DFT results

r2SCAN and HSE06 predicts that K2Cu3(SeO3)4 in P-1 has a highest longitudinal-optic (LO) polar mode frequency of 886 cm⁻¹.
r2SCAN+U and HSE06 gives F7 K1 V1 Zr1 in No. 52 a highest longitudinal-optic (LO) polar mode frequency of 608 cm⁻¹.
r2SCAN meta-GGA gives B1 Cu1 S2 in No. 4 a highest longitudinal-optic (LO) polar mode frequency of 902 cm⁻¹.
r2SCAN meta-GGA gives Ca3 In1 P3 in No. 62 a highest longitudinal-optic (LO) polar mode frequency of 338 cm⁻¹.